| formula | symmetry | functional | remark | total magnetic moment [μB/formula unit] |
|---|---|---|---|---|
| As₄CdZn | Cc, No. 9 | r²SCAN | - | 0.00 |
| La2NiH6 | Fm-3m | r²SCAN | - | 0.00 |
| Co₆MnTi | P4/mmm, No. 123 | LDA | - | 0.30 |
| iron pyrite (FeS₂) | - | LAK | in its own antiferromagnetic order | 0.00 |
| LuYCl6 | C2 | GGA-PBE | - | 0.00 |
| Ca₂NiSi₂ | C2/m, No. 12 | r²SCAN | - | 0.00 |
| CoGeTh | P4/nmm, No. 129 | r²SCAN | - | 1.25 |
| PuS₆Sb₂Tl₃ | P1̄, No. 2 | r2SCAN+rVV10 | - | 0.00 |
| NaP₂S₇V | C2, No. 5 | GGA-PBE | another spin order may be lower | 2.00 |
| As₄MgNi₅ | P4₁, No. 76 | r2SCAN+rVV10 | - | 0.00 |
| ErNiAs | P63/mmc | r²SCAN | 4f moments left out | 0.00 |
| BiFeTa2O8 | Cm | GGA-PBEsol | another spin order may be lower | 5.00 |
| Pb2CoTeO6 | P21/c | r2SCAN+U | - | 0.00 |
| Cu₂Ge₂O₇Pb | Cmcm, No. 63 | r2SCAN+U | - | 0.00 |
| Co₆Ge₆La | P6/mmm, No. 191 | r²SCAN | - | 0.00 |
| SrBiS2F | P4/nmm | r2SCAN+rVV10 | - | 0.00 |
| CrMoNa₂S₄ | P2/c, No. 13 | r²SCAN | - | 0.00 |
| InV4Cu3O12 | Im-3 | r²SCAN | another spin order may be lower | 2.0 |
| CuAlTeSe | Cc | r2SCAN+rVV10 | - | 0.00 |
| BaO₆Sb₂ | P3̄1m, No. 162 | r²SCAN | - | 0.00 |
| Pt4Ag4Cd | I4/mmm | GGA-PBE | - | 0.00 |
| BaSc₂Te₄ | Pnma, No. 62 | r²SCAN | - | 0.00 |
| Al₈C₃N₄ | R3̄m, No. 166 | GGA-PBE | - | 0.00 |
| BrClMn | P3m1, No. 156 | r2SCAN+rVV10 | - | 0.00 |